Computed values

* NbW4Ge2Si8 [I4/mmm, #139], spin-orbit: if heavy: the Boltzmann equation for a metal (r²SCAN, scaled by Ziman's formula, with PBEsol's spin-orbit correction) phonon contribution to the resistivity at 77 K from Ziman's formula with the r2SCAN functional and any spin-orbit coupling (SOC) correction 2.36 μΩ-cm